MnFe2Ge3 (space group Cmmm) by r2SCAN meta-GGA -> volume of the unit cell 176.6 Å³, number of atoms in the cell 12, volume per atom 14.72 Å³
NdTaO4 (space group P2/c) by DFT (PBEsol) -> volume of the conventional unit cell 155.2 Å³, number of formula units Z 2, volume per atom 12.93 Å³
Rb2TiCl4Br2 (space group I4/mmm) by r2SCAN meta-GGA -> unit cell volume 532.8 Å³, number of atoms in the cell 18
Ga4NP2As (space group R3m) by MACE-MPA-0 (machine-learned potential) -> volume of the conventional unit cell (hexagonal axes) 460.6 Å³, number of formula units Z 3
Lu2AsBi (space group P4/nmm) by r2SCAN+SOC -> volume of the conventional unit cell 240.2 Å³, number of atoms in the cell 8
SrGaSnH (space group P3m1) by r2SCAN meta-GGA -> cell volume 88.55 Å³, number of formula units Z 1
Ba3OS2 (space group P-3m1) by DFT (PBEsol) -> cell volume V 165.2 Å³, number of atoms in the cell 6
RbNa2Sc3Se6 (space group Cm) by DFT (PBEsol) -> unit cell volume 585.1 Å³, number of atoms in the cell 24